formula; space group; functional; result
ZrAl2Ga; I4/mmm; DFT-PBEsol; "unit-cell volume (8 atoms) 137.7 Å³; volume per atom 17.21 Å³"
PdNiCuIn2; P3m1, #156; DFT-r2SCAN; "unit-cell volume 84.31 Å³; number of atoms in the cell 5"
alpha-Ta2C; P-3m1; OFR2; unit-cell volume (Z = 1) 41.07 Å³
Ga4Al4Te3SeS4; P3m1, #156; rev-vdW-DF2; "unit-cell volume 408.9 Å³; number of atoms in the cell 16; volume per atom 25.55 Å³"
Li7Zn6BeN7; R3, #146; DFT-HSE06; "unit-cell volume (hexagonal axes) 578.3 Å³; number of atoms in the cell 63"
Pd6AuAg; P4/mmm; DFT-PBEsol; "unit-cell volume 120.5 Å³; number of formula units Z 1"
IrSbSe4; C2/m; r2SCAN+rVV10; unit-cell volume (12 atoms) 287.2 Å³
Rb2NaAs; P6_3/mmc, #194; DFT-r2SCAN; "unit-cell volume (8 atoms) 287.5 Å³; volume per atom 35.94 Å³"
Rb2K2RuO4; C2/m; DFT-r2SCAN; "unit-cell volume 360.9 Å³; number of atoms in the cell 18"
Ti6C5N; P-3m1, #164; DFT-r2SCAN; "unit-cell volume 120.7 Å³; number of formula units Z 1; volume per atom 10.06 Å³"
CuAu-ordered InGaP2; -; GFN1-xTB (tight binding); "unit-cell volume 96.25 Å³; number of formula units Z 1"
Co2MnTi3(PO4)6; P1, #1; r2SCAN+U; unit-cell volume (36 atoms) 439.2 Å³
rock-salt TiN; Fm-3m; WC; "unit-cell volume 74.72 Å³; number of formula units Z 4"
CdSnBiSb; I2_12_12_1, #24; PET-MAD-S 1.6 (machine-learned potential); "unit-cell volume 583.4 Å³; number of formula units Z 4"
Y2CoIr2Rh; C2/m, #12; DFT (LDA); "unit-cell volume 195.7 Å³; number of atoms in the cell 12"
Ga2SeTe2; Cm, #8; DFT-PBEsol; "unit-cell volume (10 atoms) 288.7 Å³; volume per atom 28.87 Å³"
HfNbMo6; P4/mmm, #123; DFT-r2SCAN; "unit-cell volume 131.0 Å³; number of formula units Z 1"
tetradymite (Bi2Te2S); R-3m; DFT (LDA); unit-cell volume (hexagonal axes, Z = 3) 452.4 Å³
Cd2HgSe2Te; Cm; Stillinger-Weber (force field); "unit-cell volume 355.6 Å³; number of formula units Z 2; volume per atom 29.63 Å³"
Ga2ZnN; Cmcm; PET-OMat-S (machine-learned potential); unit-cell volume (Z = 4) 227.2 Å³
Sc2MnRh3; Cmmm, #65; DFT-r2SCAN; "unit-cell volume 187.7 Å³; number of formula units Z 2"
YTiN2; P4/mmm, #123; DFT-PBEsol; "unit-cell volume (4 atoms) 47.30 Å³; volume per atom 11.82 Å³"
Au5NiBi; P4/mmm; vdW-DF3-opt1; "unit-cell volume 133.5 Å³; number of formula units Z 1"
Mo2N; Pmmn; DFT-PBEsol; unit-cell volume (6 atoms) 70.57 Å³
Mg5GaSn; P4/mmm, #123; DFT-r2SCAN; unit-cell volume (Z = 1) 154.1 Å³
CuLaOTe; P4/nmm, #129; CHGNet 0.3.0 (machine-learned potential); "unit-cell volume 167.3 Å³; number of atoms in the cell 8"
BaSrTi2O6; R3m, #160; BEEF-vdW; unit-cell volume (hexagonal axes, 30 atoms) 391.2 Å³
SnPbYI7; Cm, #8; DFT-PBEsol; "unit-cell volume 799.6 Å³; number of formula units Z 2; volume per atom 39.98 Å³"
TiMo3S6Te2; P3m1, #156; rVV10; "unit-cell volume 248.1 Å³; number of formula units Z 1; volume per atom 20.68 Å³"
Ga2PSb; R3m, #160; BEEF-vdW; "unit-cell volume (hexagonal axes) 615.4 Å³; number of atoms in the cell 24"
Cu3PS2Se2; Fmm2, #42; DFT-r2SCAN; "unit-cell volume 598.7 Å³; number of formula units Z 4; volume per atom 18.71 Å³"
InGa3S2Te4; P1; DFT-PBEsol; "unit-cell volume 291.8 Å³; number of formula units Z 1"